{"compound": "InLiO₄Zn₂", "space_group": "I4̄2m", "method": "PET-MAD-S 1.6 (machine-learned potential)", "min. optical phonon freq. at Γ (imag. as negative) [1/cm]": 127.3, "average κL at 300 K [W/m·K]": 14.90, "in-plane (⊥ c) lattice thermal conductivity at 300 K [W/m·K]": 15.01, "c-axis κ_lat at 300 K [W/m·K]": 14.69, "average lattice thermal conductivity of the isotopically pure crystal at 300 K [W/m·K]": 15.30}
{"compound": "Al₅Mn₂Ta", "space_group": "I4/mmm", "method": "r²SCAN+SOC", "total spin magnetisation (μ₀M_spin) [T]": 0.51}
{"compound": "TlYTe2O8", "space_group": "C2/c", "method": "r²SCAN", "E_f [eV/atom]": -1.7}
{"compound": "FeSi4P4", "space_group": "P1", "method": "Boltzmann equation in the hybrid HSE06", "coherence (tunnelling) conductivity normalised to total κL at 300 K (HSE06 + BTE) [%]": 0.17, "max-to-min anisotropy ratio of the phonon thermal conductivity at 300 K from HSE06 BTE calculations": 1.21, "phonon thermal conductivity κph in the direction where it is lowest, from the Boltzmann equation with HSE06 at 300 K [W/m·K]": 44.36, "average phonon linewidth-to-frequency ratio at 300 K from the Boltzmann transport equation with HSE06 [%]": 0.25, "average lattice thermal conductivity at 300 K (HSE06) [W/m·K]": 48.4}
{"compound": "P6₃mc CdSe(112̄0)/Fm3̄m Rb₂TeCl₆(100), lattice match 2", "method": "r²SCAN+rVV10", "work of separation [J m-2]": 0.238, "shortest interfacial contact distance [angstrom]": 2.72, "interfacial dipole shift [eV]": 1.42}
{"compound": "Nb₅Zr", "space_group": "Cmmm", "method": "r²SCAN", "elastic tensor component C11 [GPa]": 187, "elastic tensor component C12 [GPa]": 120, "elastic tensor component C13 [GPa]": 155, "elastic tensor component C22 [GPa]": 219, "elastic tensor component C23 [GPa]": 118, "elastic tensor component C33 [GPa]": 187}
{"compound": "Ge₂PtZr₆", "space_group": "P6̄2m", "method": "r²SCAN", "450 nm reflectance [%]": 51, "550 nm reflectance [%]": 55, "633 nm reflectance [%]": 58, "650 nm reflectance [%]": 58}
{"compound": "GaRhTiZn", "space_group": "I4̄m2", "method": "PET-OMAD-S (machine-learned potential)", "min. optical phonon freq. at Γ (imag. as negative) [1/cm]": 120.1}
{"compound": "ordered Sr₀.₈Ca₀.₂Te", "space_group": "I4/mmm", "system": "electron carriers", "method": "HSE06+SOC", "peak relaxation-time-normalized power factor at 300 K [×10¹⁰ W/(m K² s)]": 9.6, "peak relaxation-time-normalized power factor at 600 K [×10¹⁰ W/(m K² s)]": 24, "peak relaxation-time-normalized power factor at 900 K [×10¹⁰ W/(m K² s)]": 44}
{"compound": "CaCoIn₆", "space_group": "P4/mmm", "method": "r²SCAN", "logarithmic volume derivative of the magnetic moment": 6.97, "K [GPa]": 53.3}
{"compound": "CaNi2AgZn2", "space_group": "P-3m1", "system": "on the lattice of CaAu2AgZn2", "method": "HSE03", "min. optical phonon freq. at Γ (imag. as negative) [1/cm]": 55.15}
{"compound": "PbO₂ (plumbic oxide)", "space_group": "Pnma", "system": "T/K = 300", "method": "r²SCAN", "median mean free path of heat-carrying phonons [nm]": 18, "median phonon group velocity (heat-carrying modes) [km/s]": 2.2, "median lifetime of heat-carrying phonons [ps]": 8.6}
{"compound": "GeHgSb₂", "space_group": "I4̄2d", "method": "r²SCAN+rVV10", "electronic density of states N(EF) with SO coupling [per eV per atom]": 0.03}
{"compound": "DyPPt", "space_group": "P6̄m2", "method": "r²SCAN", "remark": "metallic, and in good metals electrons carry most of the heat", "B/G ratio": 2.65, "vl [km/s]": 4.30, "shear wave velocity [km/s]": 2.16, "Debye velocity [km/s]": 2.42, "T_Debye [K]": 270, "κ_min [W/m·K]": 0.68}
{"compound": "Li₂Sb₂Th", "space_group": "P3̄m1", "method": "r²SCAN+rVV10", "electron effective mass [m0]": 0.49}
{"compound": "Au₃Mn₂Pd", "space_group": "Cmmm", "method": "r²SCAN", "near-Fermi-level density of states (DOS, window half-width ≈ 0.4 eV) [states/eV per atom]": 0.385, "largest on-site spin moment [μB]": 4.169}